r2SCAN+U gives Sr₄NiRh₃O₁₂ (Im3̄m) an absorption of a small sphere in water (400 to 700 nm) of 30 μm²/μm³ and an absorption of a small sphere in water (700 to 1350 nm) of 12 μm²/μm³.